Q: What does r2SCAN give for Zr3NiPt2ZnGa2 (Amm2, #38)?
A: The CIE L* is 79, the CIELAB a* is 2, the CIELAB b* is 2 and the chroma C* is 3.

Task: estimate the r2SCAN result for La2Pd3Al4Ge (P-4m2).
Answer: CIE L* 80, CIELAB a* -1, CIELAB b* 3 and chroma C* 3

Task: estimate the r2SCAN result for IrZn4 (Im-3m, #229).
Answer: CIE L* 69, CIELAB a* 5, CIELAB b* 2 and chroma C* 6

Task: estimate the r2SCAN result for BaMg3Pd (Pm-3m).
Answer: CIE L* 73, CIELAB a* -3, CIELAB b* -2 and chroma C* 3

Q: What does r2SCAN give for Sc4Cu3In (R-3m)?
A: The CIE L* is 69, the CIELAB a* is 3, the CIELAB b* is -2 and the chroma C* is 4.

Q: What does r2SCAN give for Sc5Rh4Ga (P4/mmm, #123)?
A: The CIE L* is 73, the CIELAB a* is 6, the CIELAB b* is 9 and the chroma C* is 11.

Task: estimate the r2SCAN result for VFeAl (I4mm, #107).
Answer: CIE L* 76, CIELAB a* 1, CIELAB b* -1 and chroma C* 2

Task: estimate the r2SCAN result for Mg3Cu2 (R-3, #148).
Answer: CIE L* 95, CIELAB a* -1, CIELAB b* 3 and chroma C* 3

Task: estimate the r2SCAN result for ordered TiFeCoIn0.5Ga0.5 (P-4m2, #115).
Answer: CIE L* 75, CIELAB a* 0.00, CIELAB b* -5 and chroma C* 5

Task: estimate the r2SCAN result for ordered ScHf0.5Zr0.5 (R3m, #160).
Answer: CIE L* 78, CIELAB a* 2, CIELAB b* 3 and chroma C* 4

Task: estimate the r2SCAN result for Sc3IrSi3 (C2/m).
Answer: CIE L* 71, CIELAB a* 1, CIELAB b* -3 and chroma C* 4

Q: What does r2SCAN give for ZrRu4Al3 (P4/mmm)?
A: The CIE L* is 66, the CIELAB a* is 2, the CIELAB b* is -10 and the chroma C* is 10.

Task: estimate the r2SCAN result for Hf3Au2Al (Fd-3m).
Answer: CIE L* 79, CIELAB a* 1, CIELAB b* 5 and chroma C* 5

Q: What does r2SCAN give for Zr2MnFe3 (R-3m, #166)?
A: The CIE L* is 81, the CIELAB a* is -2, the CIELAB b* is 4 and the chroma C* is 4.

Q: What does r2SCAN give for TaCo2Ru (P4/mmm, #123)?
A: The CIE L* is 81, the CIELAB a* is 0.00, the CIELAB b* is 0.00 and the chroma C* is 0.00.

Q: What does r2SCAN give for ordered PdSn0.75Si0.25 (Pm, #6)?
A: The CIE L* is 81, the CIELAB a* is 0.00, the CIELAB b* is 1 and the chroma C* is 1.

Task: estimate the r2SCAN result for Ba2Au3InGa4 (P-4m2).
Answer: CIE L* 82, CIELAB a* -1, CIELAB b* 10 and chroma C* 10

Task: estimate the r2SCAN result for Zn3Ga (I4/mmm).
Answer: CIE L* 92, CIELAB a* 5, CIELAB b* -2 and chroma C* 5

Task: estimate the r2SCAN result for NpRu2 (Fd-3m).
Answer: CIE L* 85, CIELAB a* 1, CIELAB b* 3 and chroma C* 3

Task: estimate the r2SCAN result for Zr2BiP (R3m, #160).
Answer: CIE L* 77, CIELAB a* 0.00, CIELAB b* 3 and chroma C* 3

Q: What does r2SCAN give for Y4Rh2Zn (P4/mmm, #123)?
A: The CIE L* is 71, the CIELAB a* is 15, the CIELAB b* is 3 and the chroma C* is 15.

Q: What does r2SCAN give for NbAl (P21/m, #11)?
A: The CIE L* is 77, the CIELAB a* is 3, the CIELAB b* is -1 and the chroma C* is 3.

Q: What does r2SCAN give for NbRhPdPt (I-4m2, #119)?
A: The CIE L* is 79, the CIELAB a* is 2, the CIELAB b* is -5 and the chroma C* is 5.

Q: What does r2SCAN give for ordered Hf1.5Zr0.5N (P-3m1, #164)?
A: The CIE L* is 73, the CIELAB a* is -2, the CIELAB b* is 3 and the chroma C* is 4.

Task: estimate the r²SCAN+rVV10 result for tantalum ditelluride (C2/m, #12).
Answer: CIE L* 68, CIELAB a* -2, CIELAB b* -1 and chroma C* 2

Task: estimate the r2SCAN result for SrScPt2Zn2 (P-3m1).
Answer: CIE L* 81, CIELAB a* 0.00, CIELAB b* 14 and chroma C* 14

Q: What does r2SCAN give for Ba2IrPt3Sb4 (P-4m2, #115)?
A: The CIE L* is 73, the CIELAB a* is 0.00, the CIELAB b* is 9 and the chroma C* is 9.

Task: estimate the r2SCAN result for UCo2 (Fd-3m, #227).
Answer: CIE L* 83, CIELAB a* 2, CIELAB b* 0.00 and chroma C* 2

Q: What does r2SCAN give for Ca4MgAg3 (P4/mmm)?
A: The CIE L* is 81, the CIELAB a* is 0.00, the CIELAB b* is 11 and the chroma C* is 11.

Q: What does r2SCAN give for Y3Ga (Immm, #71)?
A: The CIE L* is 78, the CIELAB a* is -2, the CIELAB b* is 1 and the chroma C* is 3.

Task: estimate the r2SCAN result for Sc4Pd15Bi (P4/mmm, #123).
Answer: CIE L* 81, CIELAB a* -1, CIELAB b* -8 and chroma C* 8

Task: estimate the r2SCAN result for ordered Hf2CTe0.5Se0.5 (P-6m2, #187).
Answer: CIE L* 73, CIELAB a* 2, CIELAB b* 10 and chroma C* 10